Simulation summary

Zn2SiO4 (space group R-3) was studied in MACE-MPA-0 (machine-learned potential), where its conventional cell volume (hexagonal axes, Z = 18) equals 1639 Å³.
BaO₄Ra₃ (space group Cmmm) was studied in optPBE-vdW, where its volume of the conventional unit cell (16 atoms) equals 374.2 Å³.
Pt₅Sb (space group Cmmm) was studied in r2SCAN, where its cell volume equals 193.6 Å³ and its number of formula units Z equals 2.
Within r2SCAN+U, FeLi₂O₆Te (space group P1) is found to have a unit-cell volume (10 atoms) of 105.7 Å³.
Within WC, CsCu2Cl3 (space group Cmcm) (remark: doubtful: it relaxed to a cell whose proportions differ from the given one's by over 8%) is found to have a cell volume V (24 atoms) of 593.1 Å³.
L12 AlCu₃ was studied in PBEsol, where its unit cell volume equals 47.88 Å³ and its number of formula units Z equals 1.
C₃Si (space group P31m) was studied in r2SCAN, where its cell volume V equals 96.22 Å³ and its number of atoms in the cell equals 12.
Within r2SCAN+rVV10, CeGeSe₄Tl₂ (space group P2/m) is found to have a unit cell volume (8 atoms) of 224.9 Å³.
Hf4PtPd (space group P4/mmm) was studied in r2SCAN, where its conventional cell volume equals 114.9 Å³ and its number of atoms in the cell equals 6.
Within r2SCAN, TaNb4W3 (space group Pmna) is found to have a unit cell volume of 272.8 Å³ and a number of atoms in the cell of 16.
Within r2SCAN, AlLiNiSc (space group F4̄3m) is found to have a unit-cell volume (16 atoms) of 232.7 Å³.
delafossite CuO₂Y (space group R3̄m) was studied in PBEsol+U, where its unit cell volume (hexagonal axes, Z = 3) equals 181.8 Å³.